crystal & symmetry & case & method & remark & result \\
\hline
CrV3C2N2 & P-6m2 & - & PBEsol+DMFT & - & linear specific heat coefficient γ 24.472 mJ/(mol K²) \\
Pt$_{12}$CaB$_6$ & No. 166 & - & r2SCAN & - & ΔE$_{hull}$ 131 meV atom⁻¹; atomization energy per atom 5.96 eV/atom; total density of states (TDOS) at E$_F$ 0.30 per eV per atom; γ$_{band}$ 13.5 mJ/(mol K²); volumetric mass density 14.55 g cm⁻³; DFT+SOC formation energy -0.277 eV/atom \\
NbZr$_3$C$_2$N$_2$ & No. 187 & - & PBEsol+DMFT & - & linear specific heat coefficient γ 8.128 mJ/(mol K²) \\
BiInNi & No. 186 & - & PBEsol+DMFT & - & linear specific heat coefficient γ 4.578 mJ/(mol K²) \\
Zr2CoNiSb2 & I-42d & (110) surface, 4.3 Å film & PBEsol+DMFT & - & linear specific heat coefficient γ 35.712 mJ/(mol K²) \\
WZrBaO$_6$ & No. 163 & - & r2SCAN & - & constant-volume heat capacity at 50 K 43.2 J/(mol K); constant-volume heat capacity at 100 K 82.8 J/(mol K); constant-volume heat capacity at 200 K 138.6 J/(mol K); constant-volume heat capacity at 298 K 171.9 J/(mol K); constant-volume heat capacity at 600 K 207.9 J/(mol K); constant-volume heat capacity at 1000 K 217.8 J/(mol K) \\
Cr$_2$Ba$_3$S$_6$ & No. 167 & - & r2SCAN & - & constant-volume heat capacity at 50 K 74 J/(mol K); constant-volume heat capacity at 100 K 162 J/(mol K); constant-volume heat capacity at 200 K 234 J/(mol K); constant-volume heat capacity at 298 K 254 J/(mol K); constant-volume heat capacity at 600 K 270 J/(mol K); constant-volume heat capacity at 1000 K 273 J/(mol K) \\
BiTi & No. 129 & atomically thin sheet, 2-layer-thick film & PBEsol+DMFT & - & linear specific heat coefficient γ 3.896 mJ/(mol K²) \\
Al$_2$MgSiN$_4$ & No. 31 & - & r2SCAN, harmonic & - & ω$_{upper}$/ω$_{lower}$ of the lowest phonon gap (r2SCAN, 1 if none) 1; phonon zero-point energy computed with the r2SCAN functional 98.9 meV atom⁻¹; lattice vibrational entropy (r2SCAN, T = 298 K) 82.4 J/(mol K) \\
K$_2$Mn(SO$_4$)$_2$·2H$_2$O & No. 2 & - & r2SCAN+U & - & constant-volume heat capacity at 50 K 70 J/(mol K); constant-volume heat capacity at 100 K 150 J/(mol K); constant-volume heat capacity at 200 K 236 J/(mol K); constant-volume heat capacity at 298 K 291 J/(mol K); constant-volume heat capacity at 600 K 376 J/(mol K); constant-volume heat capacity at 1000 K 418 J/(mol K) \\
Fe3GeTe2 & P63/mmc & sheet, 1 layer & PBEsol+DMFT & - & linear specific heat coefficient γ 113.52 mJ/(mol K²) \\
Ce(SO$_4$)$_2$·4H$_2$O & No. 70 & - & r2SCAN+rVV10 & - & phonon entropy S$_{ph}$(50 K) 32 J/(mol K); phonon entropy S$_{ph}$(100 K) 99 J/(mol K); phonon entropy S$_{ph}$(200 K) 223 J/(mol K); phonon entropy S$_{ph}$(298 K) 334 J/(mol K); phonon entropy S$_{ph}$(600 K) 593 J/(mol K); phonon entropy S$_{ph}$(1000 K) 826 J/(mol K) \\
Nb$_2$AuS$_4$ & No. 156 & - & r2SCAN+rVV10 & - & ΔE$_{hull}$ 90 meV atom⁻¹; atomization energy per atom 5.22 eV/atom; total density of states (TDOS) at E$_F$ 0.38 per eV per atom; γ$_{band}$ 6.30 mJ/(mol K²); volumetric mass density 6.48 g cm⁻³; DFT+SOC formation energy -0.976 eV/atom \\
AlFeSi & No. 107 & - & r2SCAN & - & ΔE$_{hull}$ 39 meV atom⁻¹; atomization energy per atom 4.54 eV/atom; total density of states (TDOS) at E$_F$ 0.18 per eV per atom; γ$_{band}$ 1.29 mJ/(mol K²); volumetric mass density 5.08 g cm⁻³ \\
Ag$_2$SrSiSeS$_3$ & No. 1 & - & r2SCAN & - & constant-volume heat capacity at 50 K 78.4 J/(mol K); constant-volume heat capacity at 100 K 126.4 J/(mol K); constant-volume heat capacity at 200 K 166.4 J/(mol K); constant-volume heat capacity at 298 K 181.6 J/(mol K); constant-volume heat capacity at 600 K 194.4 J/(mol K); constant-volume heat capacity at 1000 K 197.6 J/(mol K) \\
Co4Ni3Pd & P-6m2 & - & PBEsol+DMFT & - & linear specific heat coefficient γ 169.12 mJ/(mol K²) \\
Au$_2$Sc$_4$O & No. 139 & - & r2SCAN & - & ΔE$_{hull}$ 90 meV atom⁻¹; atomization energy per atom 5.12 eV/atom; total density of states (TDOS) at E$_F$ 0.98 per eV per atom; γ$_{band}$ 16.10 mJ/(mol K²); volumetric mass density 7.56 g cm⁻³; DFT+SOC formation energy -1.471 eV/atom \\
ScHfCu4 & P4/mmm & - & r2SCAN & - & ΔE$_{hull}$ 17 meV atom⁻¹; atomization energy per atom 4.53 eV/atom; total density of states (TDOS) at E$_F$ 0.30 per eV per atom; γ$_{band}$ 4.32 mJ/(mol K²); volumetric mass density 8.91 g cm⁻³; DFT+SOC formation energy -0.200 eV/atom \\
Pu$_7$SbBr$_{12}$ & No. 148 & - & r2SCAN+U & - & ΔE$_{hull}$ 0.0 meV atom⁻¹; total density of states (TDOS) at E$_F$ 0.32 per eV per atom; γ$_{band}$ 15.0 mJ/(mol K²); volumetric mass density 6.01 g cm⁻³; density of states at the Fermi level with spin-orbit coupling 0.77 per eV per atom \\
MgAgSb & I-4c2 & - & r2SCAN+rVV10, harmonic & - & ω$_{upper}$/ω$_{lower}$ of the lowest phonon gap (r2SCAN, 1 if none) 1.11; phonon zero-point energy computed with the r2SCAN functional 23.3 meV atom⁻¹; lattice vibrational entropy (r2SCAN, T = 298 K) 123.9 J/(mol K) \\
Co$_2$CaO$_6$ & No. 162 & +2.25% axial strain in the [11$\bar{2}$0] direction & PBEsol+DMFT & - & linear specific heat coefficient γ 88.641 mJ/(mol K²) \\
Al$_6$GaAg$_{12}$ & No. 148 & - & r2SCAN & - & ΔE$_{hull}$ 44 meV atom⁻¹; atomization energy per atom 3.11 eV/atom; total density of states (TDOS) at E$_F$ 0.27 per eV per atom; γ$_{band}$ 12.0 mJ/(mol K²); volumetric mass density 8.08 g cm⁻³ \\
Pd$_4$ZrHf$_2$As$_4$ & No. 6 & - & r2SCAN & - & ΔE$_{hull}$ 1 meV atom⁻¹; atomization energy per atom 5.08 eV/atom; total density of states (TDOS) at E$_F$ 0.09 per eV per atom; γ$_{band}$ 2.3 mJ/(mol K²); volumetric mass density 9.83 g cm⁻³; DFT+SOC formation energy -0.871 eV/atom \\
MoGa$_2$InO$_6$ & No. 15 & - & r2SCAN+U & - & constant-volume heat capacity at 50 K 25 J/(mol K); constant-volume heat capacity at 100 K 74 J/(mol K); constant-volume heat capacity at 200 K 147 J/(mol K); constant-volume heat capacity at 298 K 187 J/(mol K); constant-volume heat capacity at 600 K 230 J/(mol K); constant-volume heat capacity at 1000 K 242 J/(mol K) \\
double perovskite strontium copper tungstate (Sr2CuWO6) & - & - & r2SCAN & - & constant-volume heat capacity at 50 K 43 J/(mol K); constant-volume heat capacity at 100 K 101 J/(mol K); constant-volume heat capacity at 200 K 168 J/(mol K); constant-volume heat capacity at 298 K 201 J/(mol K); constant-volume heat capacity at 600 K 234 J/(mol K); constant-volume heat capacity at 1000 K 244 J/(mol K) \\
Zn$_4$CuPd$_3$ & No. 123 & - & r2SCAN & - & ΔE$_{hull}$ 12 meV atom⁻¹; atomization energy per atom 3.22 eV/atom; total density of states (TDOS) at E$_F$ 0.26 per eV per atom; γ$_{band}$ 4.96 mJ/(mol K²); volumetric mass density 9.86 g cm⁻³ \\
CoSi64 & P-43m & - & r2SCAN & - & ΔE$_{hull}$ 43 meV atom⁻¹; atomization energy per atom 4.64 eV/atom; total density of states (TDOS) at E$_F$ 0.04 per eV per atom; γ$_{band}$ 5.8 mJ/(mol K²); volumetric mass density 2.39 g cm⁻³ \\
Rh$_2$FeMgC & No. 123 & - & r2SCAN & - & ΔE$_{hull}$ 147 meV atom⁻¹; atomization energy per atom 5.16 eV/atom; total density of states (TDOS) at E$_F$ 0.83 per eV per atom; γ$_{band}$ 9.80 mJ/(mol K²); volumetric mass density 7.78 g cm⁻³ \\
V2CrSi & P42/mmc & - & r2SCAN & - & ΔE$_{hull}$ 0.0 meV atom⁻¹; atomization energy per atom 4.81 eV/atom; total density of states (TDOS) at E$_F$ 0.52 per eV per atom; γ$_{band}$ 4.84 mJ/(mol K²); volumetric mass density 6.13 g cm⁻³ \\
PtCu$_2$Ag & No. 187 & - & PBEsol & - & min. optical phonon freq. at Γ (imag. as negative) 53.96 cm^-1; directionally averaged linear coefficient of thermal expansion (CTE) at room temperature 13.15 ppm/K; CTE perpendicular to c at room temperature 11.53 ppm/K; CTE ∥ c at room temperature 16.38 ppm/K; average Grüneisen parameter at room temperature 2.377; constant-pressure heat capacity (Cp) at room temperature 99.44 J/(mol K) \\
Ga$_3$AgPt$_4$Y$_2$ & No. 115 & - & r2SCAN & - & ΔE$_{hull}$ 73 meV atom⁻¹; atomization energy per atom 5.16 eV/atom; total density of states (TDOS) at E$_F$ 0.42 per eV per atom; γ$_{band}$ 10.0 mJ/(mol K²); volumetric mass density 11.39 g cm⁻³; DFT+SOC formation energy -0.904 eV/atom \\
glassy Zr$_{0.47}$Al$_{0.31}$Hf$_{0.11}$Y$_{0.11}$O$_{1.79}$ & - & - & r2SCAN+rVV10 & a learned potential made the glass & lattice vibrational entropy at room temperature 2.13 k_B per atom; zero-point energy (ZPE) 73.5 meV atom⁻¹ \\